Calculated properties

Holes in rhombohedral LaOF was studied in HSE06+SOC, where its highest power factor over relaxation time (300 K) equals 17 ×10¹⁰ W/(m K² s), its highest power factor over relaxation time (600 K) equals 33 ×10¹⁰ W/(m K² s) and its highest power factor over relaxation time (900 K) equals 42 ×10¹⁰ W/(m K² s). Within r²SCAN+SOC, electrons in ordered Ga₀.₇₅Al₀.₂₅N (Cm, #8) is found to have a Seebeck coefficient at 600 K (doping 1e+18 per cm³) of -391 μV/K, a Seebeck coefficient at 600 K (doping 1e+19 per cm³) of -202 μV/K and a Seebeck coefficient at 600 K (doping 1e+20 per cm³) of -66 μV/K. Within revTPSS, Bi₇O₅F₁₁ (C2, #5) is found to have an energy of formation of -2.0 eV/atom. Os₂Si₃ (Pbcn, #60) was studied in LDA, where its calculated least direct gap equals 0.81 eV. Measurements on it find a band gap of 2.3 eV (direct, approximate). Within r²SCAN, for the best-conducting or the mean polarisation, ordered TlHg₀.₅Cd₀.₅O₂ (P4/mmm, #123) is found to have a photon energy at which transitions between bands give an ε2 of 1 for the best-conducting or the mean polarisation of 1.24 eV and an energy of the lowest plasmon for the best-conducting or the mean polarisation of 2.09 eV. BaTiP₂S₈ (P3̄, #147) was studied in r²SCAN, where its mean Bader charge (Ba) equals 1.57 e, its mean Bader charge (Ti) equals 1.86 e, its mean Bader charge (P) equals 1.56 e and its mean Bader charge (S) equals -0.82 e. Within r²SCAN+U, EuCu (Pm-3m) is found to have a mean spins with what they induce (Eu) of 7.54 μB. Within r²SCAN, ErPdSi (Pmmn, #59) is found to have a mean Bader basin volume (Er) of 15.1 Å³, a mean Bader basin volume (Pd) of 21.2 Å³ and a mean Bader basin volume (Si) of 18.3 Å³. GdCuW₂O₈ (P1̄, #2) was studied in r²SCAN, where its elastic constant (C45) equals 2.0 GPa, its elastic constant (C46) equals 1.2 GPa and its elastic constant (C56) equals -9.3 GPa. Sc₂PdZn (P4/mmm, #123) was studied in PET-OMat-S (machine-learned potential), where its highest zone-centre vibration of the computed cell equals 250.9 cm⁻¹. Within r²SCAN with HSE06 band edges, the interface between CaAl₂ and AlN(0001) (remark: this method failed its lab check) is found to have an electron barrier of 2.16 eV and a hole barrier of 3.45 eV. Ni2GaSbO6 (R3) was studied in HSE06, where its calculated band gap equals 3.1 eV. Li₂TlGaO₄ (I4̄2m, #121) was studied in r²SCAN, where its field gradient Vzz (Ga) equals 0.37 ×10²¹ V/m², its field gradient's asymmetry (Ga) equals 0.00, its quadrupole coupling size (Ga) equals 1.53 MHz, its highest NQR line (Ga) equals 0.763 MHz, its field gradient Vzz (O) equals 8.22 ×10²¹ V/m² and its field gradient's asymmetry (O) equals 0.92. Within HSE06 with spin-orbit coupling where it matters, at 300 K, Zn₃Al₂Si₇Se₄ (P4̄m2, #115) is found to have a density-of-states mass of the electrons in HSE06 of 0.25 mₑ. Mg₂NbN₃ (P2₁/c, #14) was studied in r²SCAN, where its density equals 4.83 g/cm³, its energy above competing phases equals 11 meV/atom and its cohesive energy equals 5.27 eV/atom. Sc₃Sn₂ (P4/mbm, #127) was studied in r²SCAN, where its mean Bader basin volume (Sc) equals 15.1 Å³ and its mean Bader basin volume (Sn) equals 37.0 Å³.